YScGe₂ (space group No. 38)
functional: r2SCAN
conventional cell volume (8 atoms): 167.8 Å³

Mg2SnSiN4 (space group I-4)
functional: PBE
conventional cell volume (16 atoms): 202.7 Å³
volume per atom: 12.67 Å³

Mg₃N₂ (space group No. 167)
functional: r2SCAN
unit cell volume (hexagonal axes): 357.0 Å³
number of atoms in the cell: 30
volume per atom: 11.90 Å³

Nb5Ir4Rh (space group P4/mmm)
functional: PBEsol
volume of the unit cell (10 atoms): 155.1 Å³